First-principles data

[r2SCAN] Ba2InGaO5 (Imma), (1 1 0)-oriented surface, terminated by a half layer of InO, with Ba beneath: surface LUMO depth below the bulk conduction band minimum = 0.54 eV, average surface stress (f_xx + f_yy)/2 (positive in tension) = -0.1 N/m